Calculated properties

With DFT-r2SCAN, we obtain for Pd₅AgAs₂ (Immm, no. 71) an energy above hull of 60 meV/atom, a cohesive energy of 3.91 eV/atom, a states at Fermi level of 0.43 per eV per atom, an unenhanced Sommerfeld coefficient of 8.16 mJ/(mol K²) and a density of 9.89 g/cm³.

With DFT-r2SCAN, we obtain for Sr₂PdAu₃Zn₄ (P4̄m2, no. 115) an energy above hull of 24 meV/atom, a cohesive energy of 2.95 eV/atom, a states at Fermi level of 0.42 per eV per atom, an unenhanced Sommerfeld coefficient of 9.9 mJ/(mol K²), a density of 9.05 g/cm³ and a formation energy with spin-orbit coupling of -0.573 eV/atom.

With DFT-r2SCAN, we obtain for Ga₇Al₃ (P1̄, no. 2) an energy above hull of 102 meV/atom, a cohesive energy of 2.96 eV/atom, a states at Fermi level of 0.31 per eV per atom, an unenhanced Sommerfeld coefficient of 7.4 mJ/(mol K²) and a density of 5.33 g/cm³.

Calculations on Cu2Au3Ga2 (C2/m) with DFT-r2SCAN yield an energy above hull of 63 meV/atom, a cohesive energy of 3.47 eV/atom, a states at Fermi level of 0.28 per eV per atom, an unenhanced Sommerfeld coefficient of 4.62 mJ/(mol K²), a density of 13.13 g/cm³ and a formation energy with spin-orbit coupling of -0.087 eV/atom.

With DFT-r2SCAN, we obtain for Au₄In (C2/m, no. 12) an energy above hull of 2 meV/atom, a cohesive energy of 3.33 eV/atom, a states at Fermi level of 0.28 per eV per atom, an unenhanced Sommerfeld coefficient of 3.35 mJ/(mol K²), a density of 16.47 g/cm³ and a formation energy with spin-orbit coupling of -0.111 eV/atom.

With DFT-r2SCAN, we obtain for Sc₅NiIn₄ (P4/mmm, no. 123) an energy above hull of 28 meV/atom, a cohesive energy of 3.98 eV/atom, a states at Fermi level of 0.53 per eV per atom, an unenhanced Sommerfeld coefficient of 12.4 mJ/(mol K²) and a density of 5.88 g/cm³.

In the lab, Nb3Al2N (P4132) shows a density of 6.61 g/cm³ (cubic, X-ray density from lattice parameter). Calculations on Nb₃Al₂N (P4₁32, no. 213) with DFT-r2SCAN yield an energy above hull of 0.0 meV/atom, a cohesive energy of 6.01 eV/atom, a states at Fermi level of 0.33 per eV per atom, an unenhanced Sommerfeld coefficient of 4.62 mJ/(mol K²) and a density of 6.61 g/cm³.

With DFT-r2SCAN, we obtain for Y8Ge5S (I-4) an energy above hull of 71 meV/atom, a cohesive energy of 5.07 eV/atom, a states at Fermi level of 0.54 per eV per atom, an unenhanced Sommerfeld coefficient of 17.9 mJ/(mol K²) and a density of 5.43 g/cm³.

Calculations on Co₂Ir (C2/m, no. 12) with DFT-r2SCAN yield an energy above hull of 51 meV/atom, a cohesive energy of 5.47 eV/atom, a states at Fermi level of 0.83 per eV per atom, an unenhanced Sommerfeld coefficient of 5.82 mJ/(mol K²), a density of 13.91 g/cm³ and a formation energy with spin-orbit coupling of 0.049 eV/atom.

With DFT-r2SCAN, we obtain for Hf2IrAu3 (P4mm) an energy above hull of 12 meV/atom, a cohesive energy of 5.70 eV/atom, a states at Fermi level of 0.43 per eV per atom, an unenhanced Sommerfeld coefficient of 6.06 mJ/(mol K²), a density of 17.65 g/cm³ and a formation energy with spin-orbit coupling of -0.702 eV/atom.

Calculations on CaLa₂Ir₉ (R3̄m, no. 166) with DFT-r2SCAN yield an energy above hull of 45 meV/atom, a cohesive energy of 6.65 eV/atom, a states at Fermi level of 0.75 per eV per atom, an unenhanced Sommerfeld coefficient of 21.4 mJ/(mol K²), a density of 15.48 g/cm³ and a formation energy with spin-orbit coupling of -0.488 eV/atom.

With DFT-r2SCAN, we obtain for Nb₅Mn₄P₄ (I4/m, no. 87) an energy above hull of 8 meV/atom, a cohesive energy of 5.31 eV/atom, a states at Fermi level of 0.53 per eV per atom, an unenhanced Sommerfeld coefficient of 16.1 mJ/(mol K²) and a density of 7.49 g/cm³.